Al2SiCN2 [No. 160] was studied in r²SCAN, where its total magnetic moment per formula unit equals 0.00 μB.
pentavanadium octasulfide [No. 12] was studied in PBEsol (remark: the magnetic order is undecided), where its total spin moment equals 0.00 μB per formula unit.
Within r2SCAN+U, Cu2VO3 [No. 2] (remark: the magnetic order is undecided) is found to have a magnetic moment of 1.00 μB per formula unit.
Within r²SCAN, Li4LaNi2N3 [R-3m] is found to have a total spin moment per formula unit of 0.00 μB.
Within HSEsol, Ce2Ir3PdSi4 [No. 115] (remark: another spin order may be lower) is found to have a total spin moment of 1.89 μB per formula unit.
LaCo2Sb2 [No. 69] was studied in r2SCAN+rVV10 (remark: another spin order may be lower), where its magnetic moment per formula unit equals 1.94 μB.
Within r²SCAN, NiBe7 [Fm-3m] is found to have a total magnetic moment of 0.00 μB per formula unit.
Within AM05, LuVCd [No. 107] (remark: not the ground state) is found to have a net magnetic moment of 3.33 μB per formula unit.
Within r²SCAN, Zr4FePt [P4/mcc] is found to have a total magnetic moment per formula unit of 1.59 μB.
Within r²SCAN, TiPd3 [No. 139] is found to have a net magnetic moment of 0.00 μB per formula unit.
Within HSE06, Cs3LaH6 [No. 225] is found to have a net moment of 0.00 μB/formula unit.
Within HSE06, Li4Zn3BeN4 [No. 215] is found to have a total magnetic moment per formula unit of 0.00 μB.
BaZn3S4 [No. 152] was studied in r2SCAN+rVV10, where its total magnetic moment per formula unit equals 0.00 μB.
Nb15Fe16Sb16 [I-43m] was studied in PBEsol (remark: the magnetic order is undecided), where its magnetic moment equals 0.00 μB per formula unit.
Cu2CoSn [Fm-3m] was studied in PBEsol (remark: other calculations of this phase find no net moment), where its net moment equals 0.80 μB/formula unit.
Within r²SCAN, Ba5TbTe3 [No. 2] (remark: 4f moments left out) is found to have a total magnetic moment per formula unit of 0.19 μB.